Calculated properties

Compound & Symmetry & Theory & Spectral width of the hyperbolic regime [eV] & Average interband ε₂ between 800 and 2500 nm \\
\hline
Ba2AgAu3Ge4 & P-4m2 & r²SCAN & 0.00 & 29 \\
CaIr5Zn7 & Imm2 & r²SCAN & 0.00 & 47 \\